First-principles data

| Formula | Space group | Theory | Result |
|---|---|---|---|
| barium zinc tin germanide Ba₂Zn₃Sn₄Ge | P4̄m2 | r2SCAN meta-GGA | cell volume V (10 atoms) 262.2 Å³ |
| In₄SSe | C2/m | r2SCAN meta-GGA | cell volume 621.3 Å³; number of formula units Z 4 |
| rubidium calcium antimonide RbCaSb | P4/nmm | r2SCAN meta-GGA | conventional cell volume (6 atoms) 246.8 Å³ |
| silver indium selenide AgInSe₂ | R3̄m | DFT (PBEsol) | unit-cell volume (hexagonal axes) 259.4 Å³; number of atoms in the cell 12 |
| Al₂AsB₄N₅ | Amm2 | PBE+D3(BJ) | unit cell volume 307.4 Å³; number of formula units Z 2 |
| zirconium niobium fluoride ZrNbF₆ | Fm3̄m | MS0 | cell volume V 573.4 Å³; number of atoms in the cell 32; volume per atom 17.92 Å³ |
| Sr-Pd-Zn compound Sr₂Pd₂Zn₁₅ | R3̄m | r2SCAN meta-GGA | volume of the conventional unit cell (hexagonal axes, 57 atoms) 938.2 Å³; volume per atom 16.46 Å³ |
| H₂Hf₉N₁₀ | P1̄ | r2SCAN meta-GGA | volume of the unit cell 235.8 Å³; number of formula units Z 1; volume per atom 11.23 Å³ |
| strontium tungsten nitride SrWN₃ | P2₁/c | r²SCAN+rVV10 | volume of the conventional unit cell (20 atoms) 337.4 Å³ |
| lanthanum aluminum tantalum oxide LaAlTa₂O₈ | Imm2 | HSE06 hybrid DFT | volume of the unit cell (Z = 2) 314.7 Å³ |
| copper iron oxide CuFeO₃ | Cmmm | r²SCAN+U | cell volume V (20 atoms) 208.6 Å³ |
| YAu | Cmcm | r2SCAN meta-GGA | unit cell volume 190.3 Å³; number of formula units Z 4; volume per atom 23.79 Å³ |
| gold aluminum tin selenide AuAlSnSe₄ | I4̄ | PET-MAD-S 1.6 (machine-learned potential) | cell volume (14 atoms) 374.6 Å³; volume per atom 26.75 Å³ |
| NaKH2 | R3m | DFT-LDA | unit-cell volume (hexagonal axes) 199.8 Å³; number of formula units Z 3 |
| copper aluminum silicide CuAl₂Si | P6₃/mmc | r2SCAN meta-GGA | volume of the conventional unit cell 121.8 Å³; number of formula units Z 2 |
| cobalt nickel silicide Co₄NiSi₁₀ | C2/m | r2SCAN meta-GGA | unit cell volume (Z = 2) 376.8 Å³; volume per atom 12.56 Å³ |
| Ag₂CdSe₂SnTe₂ | Fmm2 | r²SCAN+rVV10 | unit cell volume (32 atoms) 970.2 Å³ |
| francium antimonide Fr₂Sb₃ | Fmmm | r²SCAN+rVV10 | cell volume V (Z = 8) 1972 Å³ |
| Sn5S3Se7 | P3m1 | r²SCAN+D3(BJ) | unit cell volume 378.9 Å³; number of formula units Z 1 |
| mercury zinc selenide HgZnSe₂ | R3m | Stillinger-Weber (force field) | unit cell volume (hexagonal axes) 303.3 Å³; number of formula units Z 3 |
| titanium thallium tin carbide Ti₆TlSnC₂ | Fm3̄m | r2SCAN meta-GGA | cell volume 607.0 Å³; number of atoms in the cell 40 |
| magnesium tin sulfide MgSnS₂ | I4₁/amd | r²SCAN+rVV10 | cell volume (Z = 4) 339.8 Å³ |
| Sc2Hf2CoIrCu2 | P-4m2 | PET-OMat-S (machine-learned potential) | unit-cell volume 133.5 Å³; number of formula units Z 1 |
| BeZnS2 | P3m1 | MACE-MPA-0 (machine-learned potential) | unit cell volume (Z = 1) 69.36 Å³ |
| SrAg2Te2 | P-3m1 | r2SCAN meta-GGA | volume of the conventional unit cell 147.3 Å³; number of atoms in the cell 5; volume per atom 29.47 Å³ |
| breithauptite (NiSb) | P6₃/mmc | r2SCAN meta-GGA | unit cell volume (Z = 2) 68.47 Å³ |
| GeMoO₆Ta | P4₂nm | r²SCAN+U+rVV10 | unit-cell volume 197.5 Å³; number of formula units Z 2; volume per atom 10.97 Å³ |
| CsGeSe₃ | P1̄ | DFT (PBEsol) | conventional cell volume 325.6 Å³; number of formula units Z 2; volume per atom 32.56 Å³ |
| platinum copper boride Pt₃CuB | P3m1 | r2SCAN meta-GGA | conventional cell volume 65.60 Å³; number of formula units Z 1 |
| gold tin antimonide Au₅Sn₂Sb₂ | C2/m | r²SCAN+rVV10 | unit-cell volume 424.6 Å³; number of atoms in the cell 18; volume per atom 23.59 Å³ |
| Lu-Co-Ni-Zn compound Lu₄Co₂NiZn | R3̄m | DFT (PBEsol) | volume of the conventional unit cell (hexagonal axes, 24 atoms) 418.5 Å³; volume per atom 17.44 Å³ |
| Ag2ZnIn2S5 | Cm | PET-OMAD-S (machine-learned potential) | conventional cell volume (20 atoms) 456.8 Å³ |